Computed values

When AgAl5S8 (space group F-43m) is calculated with r2SCAN+rVV10, the total magnetic moment is 0.00 μB/formula unit.

When Sc2PdSn (space group Fm-3m) is calculated with PBEsol, the total magnetic moment is 0.00 μB/formula unit.

When CrMg6 (space group Fm-3m) is calculated with revTPSS (remark: not the ground state), the total magnetic moment is 3.60 μB/formula unit.

We ran r2SCAN on TiMoAl2 (space group P4/mmm) and found that its total magnetic moment is 0.00 μB/formula unit.

We ran r2SCAN+U on Rb2BaPu2O7 (space group I4/mmm) and found that its total magnetic moment is 0.00 μB/formula unit.

When PrAgGe (space group P63mc) is calculated with r2SCAN (remark: 4f moments left out), the total magnetic moment is 0.00 μB/formula unit.

We ran HSE06 on LaTi2Ga2 (space group I4/mmm) (remark: another spin order may be lower) and found that its total magnetic moment is 3.16 μB/formula unit.

We ran PBE on RhCo3 (space group P-6m2) and found that its total magnetic moment is 5.73 μB/formula unit.